Q: What does DFT-r2SCAN give for Ca2PdIn3 (P63/mmc)?
A: The hyperbolic spectral bandwidth Δ(ħω) is 0.00 eV and the ⟨ε<sub>2</sub>^inter⟩ (800–2500 nm) is 40.

Q: What does r2SCAN+D3(BJ) give for ZnO (I4/m)?
A: The lowest Γ-point phonon frequency excluding acoustic modes (imaginary reported as negative) is 68.67 cm⁻¹, the average high-frequency dielectric constant is 3.691 and the polarization-averaged long-wavelength refractive index is 1.921.
Measurements on ZnO (P63mc) find a refractive index of 2.029 (at 589 nm). Measurements on ZnO (wurtzite, P63mc) find an electronic permittivity of 3.7 (298 K).

Q: What does r2SCAN+rVV10 give for cubic Pb<sub>7</sub>SnTe<sub>8</sub> (Fm-3m, no. 225)?
A: The net magnetization is 0.00 μ_B/atom.

Q: What does DFT-HSE06 give for a (1 0 0) slab of monoclinic C<sub>6</sub>H<sub>15</sub>NO<sub>8</sub> (P2<sub>1</sub>, no. 4) (terminated by H (out of HO), with H, O (out of HO) and H beneath, from the bulk band edges)?
A: The surface EA is 1.07 eV.

Q: What does r2SCAN+rVV10 give for amorphous Zn78Ga12W10 oxide (remark: a learned potential made the glass; this method failed its lab check; its conductivities tend to be low)?
A: The harmonic (Allen-Feldman) thermal conductivity at 600 K is 0.804 W/m·K.

Q: What does r2SCAN+rVV10 and r2SCAN give for cubic AgBi<sub>5</sub>Se<sub>8</sub> (F-43m, no. 216) (remark: signs depend on the cell's orientation)?
A: The piezoelectric polarisation per unit strain, e<sub>14</sub> is -0.01 C/m2.

Task: estimate the DFT-HSE06 result for rhombohedral RbCr(CO<sub>3</sub>)<sub>2</sub> (R-3, no. 148).
Answer: calculated electronic band gap 4.69 eV

Q: What does SevenNet-l3i5 (machine-learned potential) give for a (11-20) slab of trigonal MgBe<sub>2</sub>P<sub>2</sub> (P-3m1, no. 164) (12.7 Å film)?
A: The γ<sub>surf</sub> is 0.82 J/m^2.